Q: What does r2SCAN+U+rVV10 give for Co(H2PO2)Cl·H2O (Pbca)?
A: The cell volume V (80 atoms) is 893.6 Å³.

Q: What does DFT (LDA) give for body-centered cubic nickel?
A: The cell volume (2 atoms) is 20.09 Å³ and the volume per atom is 10.04 Å³.

Q: What does DFT-PBE give for ordered Al0.6Ga0.4P0.8Sb0.2 (Cm)?
A: The unit cell volume (20 atoms) is 449.3 Å³.

Q: What does DFT (r2SCAN) give for La2TiFeO6 (Amm2)?
A: The unit cell volume (20 atoms) is 391.6 Å³ and the volume per atom is 19.58 Å³.

Task: estimate the DFT (r2SCAN) result for Cu2TiBr6 (P-3).
Answer: volume of the conventional unit cell 244.6 Å³ and number of atoms in the cell 9

Q: What does hybrid DFT (HSE06) give for MgZn2N2 (P-3m1)?
A: The volume of the unit cell (Z = 1) is 54.65 Å³.

Task: estimate the rev-vdW-DF2 result for B2 MoW (Pm-3m).
Answer: volume of the conventional unit cell (2 atoms) 31.71 Å³

Task: estimate the DFT-PBE result for Na5LiO2Te (P4/mmm).
Answer: unit cell volume 201.2 Å³ and number of formula units Z 1